First-principles data

At the PBE0 level, the Si_{Hf}–Al_{Hf} complex in monoclinic HfO2 (No. 14) (remark: some electrons of Al_Hf–Si_Hf(-3) may be the host's own; some electrons of Si_Hf(-2) may be the host's own) shows an E_bind for (Al_{Hf}–Si_{Hf})^3- from Al_{Hf}^- + Si_{Hf}^2- (positive = bound) of 0.05 eV.